{"compound": "LaSe(100) on top of Pr2O2S(01-11)", "method": "r2SCAN+rVV10", "shortest nearest-neighbour distance across the interface [angstrom]": 2.26, "interface dipole barrier [eV]": -0.0539}
{"compound": "LaCu6Ga6", "space_group": "Immm", "method": "r²SCAN", "worst-axis resistivity scaling figure of merit ρ0 × λ [×10⁻¹⁶ Ω m²]": 18.3}